Simulation summary

With HSE06, we obtain for Al4RhRu3 (Cmmm, No. 65) (remark: doubtful: it includes the strain energy of another functional's geometry) a formation energy of -1.0 eV per atom.
Calculations on IrZrSc2 (Cmcm, No. 63) with r²SCAN yield a formation energy of -0.6 eV per atom.
Calculations on RbKZn2As2 (P-3m1) with r2SCAN+rVV10 yield a formation energy of -0.6 eV per atom.
With r²SCAN, we obtain for CoZr2Ge2 (C2/m, No. 12) a formation energy of -0.7 eV per atom.
Calculations on GaZn3Sr4 (Pmm2, No. 25) with r²SCAN yield a formation energy of -0.3 eV per atom.
With r²SCAN, we obtain for ScKRb2F6 (I4/m, No. 87) a formation energy of -3.6 eV per atom.
Calculations on AgMo3 (Immm, No. 71) with LDA yield a formation energy of 0.4 eV per atom.
Calculations on MoY2O6 (I41/acd, No. 142) with r²SCAN yield a formation energy of -3.2 eV per atom.
With r²SCAN, we obtain for Al2GaInO6 (C2/c, No. 15) a formation energy of -2.5 eV per atom.
Calculations on CsCdS3C3N3 (P21/c, No. 14) with r²SCAN yield a formation energy of -0.2 eV per atom.
With r²SCAN, we obtain for Ir2CaSr7O12 (R32, No. 155) a formation energy of -2.5 eV per atom.
With r²SCAN, we obtain for SrGa2O4 (Pnma) a formation energy of -2.4 eV per atom.
Calculations on La4Al3GaO12 (P-1) with HSE06 yield a formation energy of -3.3 eV per atom.
With PBEsol, we obtain for zircon-type calcium chromate a formation energy of -2.5 eV per atom. In the lab, it shows a formation enthalpy of -1379 kJ/mol (tetragonal).
With AM05, we obtain for Hg2Mg3STe4 (R3m, No. 160) (remark: doubtful: it includes the strain energy of another functional's geometry) a formation energy of -0.6 eV per atom.
Calculations on VIr (Cmcm) with r²SCAN yield a formation energy of -0.6 eV per atom.